Within r2SCAN+rVV10, C3H6NO5PZn [P21/c] is found to have a nitrogen 2p occupation number per atom of 4.0, a centroid of the occupied N 2p PDOS (E_VBM = 0) of -7.05 eV, a hydrogen 1s occupation number per atom of 0.6, a centroid of the occupied H 1s PDOS (E_VBM = 0) of -5.97 eV, a zinc 3d occupation number per atom of 9.9 and a centroid of the occupied Zn 3d PDOS (E_VBM = 0) of -3.73 eV.